Calculated properties

Q: What does r²SCAN give for monoclinic Ca2 Mg3 Pt2 Sn1 (space group Cm)?
A: The energy above the convex hull is 53 meV atom⁻¹, the cohesive energy is 3.74 eV per atom, the DOS at E_F is 0.41 per eV per atom, the unrenormalised electronic heat capacity coefficient is 7.76 mJ/(mol K²), the volumetric mass density is 6.10 g/cc and the E_form (SOC) is -0.732 eV per atom.

Q: What does r²SCAN+rVV10 give for orthorhombic Bi2 Ca3 In1 N1 (space group Immm)?
A: The energy above the convex hull is 39 meV atom⁻¹, the cohesive energy is 3.62 eV per atom, the DOS at E_F is 0.10 per eV per atom, the unrenormalised electronic heat capacity coefficient is 1.61 mJ/(mol K²), the volumetric mass density is 6.22 g/cc and the E_form (SOC) is -0.881 eV per atom.

Task: estimate the r²SCAN result for monoclinic Nb2 Ni1 Rh2 (space group C2/m).
Answer: energy above the convex hull 81 meV atom⁻¹, cohesive energy 6.02 eV per atom, DOS at E_F 0.85 per eV per atom, unrenormalised electronic heat capacity coefficient 10.05 mJ/(mol K²) and volumetric mass density 10.12 g/cc

Q: What does r²SCAN give for orthorhombic La6 Mg5 Sc1 (space group Cmmm)?
A: The energy above the convex hull is 28 meV atom⁻¹, the cohesive energy is 3.09 eV per atom, the DOS at E_F is 1.03 per eV per atom, the unrenormalised electronic heat capacity coefficient is 29.2 mJ/(mol K²) and the volumetric mass density is 4.39 g/cc.